Calculated properties

BEEF-vdW run on monoclinic Ca₂S₃O₃ in No. 5 finished: unit-cell volume = 291.8 Å³, number of formula units Z = 2
r2SCAN-L run on Pt5Se4 in P21/c finished: unit-cell volume (Z = 2) = 346.7 Å³
GAM run on rock-salt CaPo finished: unit-cell volume (Z = 4) = 300.5 Å³
PET-OMAD-S (machine-learned potential) run on face-centered cubic Ti finished: unit-cell volume (4 atoms) = 66.66 Å³, volume per atom = 16.67 Å³
PBE run on monoclinic Ti₄N₄SO in No. 8 finished: unit-cell volume = 343.4 Å³, number of atoms in the cell = 20
r2SCAN run on tetragonal MgMn₂Rh₃ in No. 123 finished: unit-cell volume (Z = 1) = 84.85 Å³, volume per atom = 14.14 Å³
PET-OMat-S (machine-learned potential) run on Ba2Sr2RhAu in P-4m2 finished: unit-cell volume (6 atoms) = 229.2 Å³
r2SCAN run on orthorhombic GdYAl₂O₆ in No. 31 finished: unit-cell volume = 205.6 Å³, number of formula units Z = 2
BLYP run on hexagonal YNi₂Zn₃ in No. 191 finished: unit-cell volume = 93.84 Å³, number of formula units Z = 1, volume per atom = 15.64 Å³
MACE-MPA-0 (machine-learned potential) run on pyrochlore La₂Hf₂O₇ finished: unit-cell volume = 1261 Å³, number of formula units Z = 8
r2SCAN+rVV10 run on trigonal Pt₃B₈S₁₄ in No. 147 finished: unit-cell volume = 413.8 Å³, number of formula units Z = 1
MACE-MPA-0 (machine-learned potential) run on antiperovskite La3InN in Pm-3m finished: unit-cell volume (Z = 1) = 133.9 Å³
MACE-MPA-0 (a learned potential that was trained on PBE), at its own relaxed structure and not DFT's run on La5Si3 in I4/mcm finished: unit-cell volume (Z = 4) = 887.7 Å³, volume per atom = 27.74 Å³
rev-vdW-DF2 run on La2S2Te in R3m finished: unit-cell volume (hexagonal axes) = 472.9 Å³, number of atoms in the cell = 15
PBEsol run on orthorhombic BaMgCdSb₂ in No. 22 finished: unit-cell volume = 591.1 Å³, number of formula units Z = 4, volume per atom = 29.55 Å³
HSE06+D3 run on CaV2O6 in C2/m finished: unit-cell volume (18 atoms) = 241.2 Å³, volume per atom = 13.40 Å³
PBE run on Ti4Mo2Al3 in P-31m finished: unit-cell volume = 287.5 Å³, number of formula units Z = 2, volume per atom = 15.97 Å³
r2SCAN run on tetragonal La₂IrIn₈ in No. 123 finished: unit-cell volume = 278.3 Å³, number of atoms in the cell = 11, volume per atom = 25.30 Å³
SOGGA11 run on hexagonal Zr₂FeAl₃ in No. 194 (remark: not the ground state) finished: unit-cell volume (12 atoms) = 204.4 Å³
HSE06 run on MgBePb2As4 in I-4 finished: unit-cell volume (16 atoms) = 414.0 Å³
GFN1-xTB (tight binding) run on cubic Pt₇Au in No. 225 finished: unit-cell volume (Z = 4) = 554.0 Å³
PBEsol run on tetragonal PtNiGeSi in No. 99 finished: unit-cell volume (Z = 1) = 54.55 Å³
PBEsol run on orthorhombic TaTi₂Al₆ in No. 21 finished: unit-cell volume = 296.6 Å³, number of formula units Z = 2
PBEsol run on tetragonal TiVW in No. 129 finished: unit-cell volume (6 atoms) = 89.61 Å³